First-principles data

## Ba11(CN2)2N6 [P4_2/mnm]
r2SCAN results
net moment per formula unit: 0.00 μB

## MgScBS4 [Pnma]
r2SCANh results
net moment per formula unit: 0.00 μB

## Zr2Ti3Si4 [P4_12_12]
r2SCAN results
net moment per formula unit: 0.00 μB

## YIr3 [Pm-3m]
r2SCAN results
net moment per formula unit: 0.00 μB

## B1 holmium monotelluride
r2SCAN results
remark: 4f moments left out
net moment per formula unit: 0.00 μB

## SrFe2Se6 [P-31m]
MS0 results
remark: another spin order may be lower
net moment per formula unit: 4.34 μB

## Ni2AsSe [P-6m2]
r2SCAN+rVV10 results
net moment per formula unit: 0.00 μB

## LaMnGe2 [I41/amd]
PBE results
net moment per formula unit: 0.00 μB

## ZnAu2SnTe3S [Cc]
r2SCAN+rVV10 results
net moment per formula unit: 0.00 μB

## Hf3Ge2 [P4/mbm]
r2SCAN results
net moment per formula unit: 0.00 μB

## UPdSn [P6_3mc]
r2SCAN results
net moment per formula unit: 0.00 μB

## BaBe4O5 [Fmm2]
r2SCAN results
net moment per formula unit: 0.00 μB

## BaPd2H [Fd-3m]
r2SCAN results
net moment per formula unit: 0.00 μB

## CrPt [Pmma]
WC results
net moment per formula unit: 0.00 μB

## Ti2ZrMoTe8 [P2/m]
HSE06 results
remark: another spin order may be lower
net moment per formula unit: 2.36 μB

## Hg3(SCN)Cl2 [I4/mmm]
r2SCAN results
net moment per formula unit: 0.00 μB

## CuSO4·5H2O [P-1]
HSE06+D3 results
net moment per formula unit: 1.00 μB

## LaIrGeSi2 [I4mm]
r2SCAN results
net moment per formula unit: 0.00 μB

## V8Mo4Cr [C2/m]
r2SCAN results
net moment per formula unit: 0.00 μB

## trirutile cobalt(II) tantalate
PBEsol results
remark: in its own antiferromagnetic order
net moment per formula unit: 0.00 μB

## Mg2SbI [P-3m1]
r2SCAN+rVV10 results
net moment per formula unit: 0.00 μB

## Ag3ZrNbS5 [P-1]
r2SCAN+rVV10 results
net moment per formula unit: 0.00 μB

## BaAu2O2 [I4_1/amd]
r2SCAN results
net moment per formula unit: 0.00 μB

## Ta2CoPt2CuAl2 [P-4m2]
N12 results
remark: another spin order may be lower
net moment per formula unit: 1.01 μB